First-principles data

Zn(0001) coating on CeO2(111) (fluorite structure) / r²SCAN+rVV10 / equilibrium interfacial distance d0 2.29 angstrom
Au(111) coating on NaTaO3(010) (orthorhombic perovskite structure) / r²SCAN+rVV10 / equilibrium interfacial distance d0 2.43 angstrom
Ag(111) coating on LaScO3(010) (orthorhombic perovskite structure) / r²SCAN+rVV10 / equilibrium interfacial distance d0 2.09 angstrom
Ni(111) coating on C(111) (diamond structure) / r²SCAN+rVV10 / equilibrium interfacial distance d0 1.86 angstrom
Pd(001) on MgO(001) (rock salt structure) / r²SCAN+rVV10 / equilibrium interfacial distance d0 2.47 angstrom
Ni(001) coating on Nb2O5(100) (B-type pentoxide structure) / r²SCAN+rVV10 / equilibrium interfacial distance d0 1.68 angstrom
Re(0001) coating on SiO2(110) (rutile structure) / r²SCAN+rVV10 / equilibrium interfacial distance d0 2.02 angstrom
In(101) coating on YTaO4(010) (M′-fergusonite structure) / r²SCAN+rVV10 / equilibrium interfacial distance d0 2.69 angstrom
Rh(111) on LiTaO3(10−10) (lithium niobate structure) / r²SCAN+rVV10 / equilibrium interfacial distance d0 2.05 angstrom
Pd(001) on Si-ended W5Si3(110) (W5Si3 structure) / r²SCAN+rVV10 / equilibrium interfacial distance d0 1.29 angstrom
Rh(001) coating on ZrO2(111) (baddeleyite structure) / r²SCAN+rVV10 / equilibrium interfacial distance d0 1.52 angstrom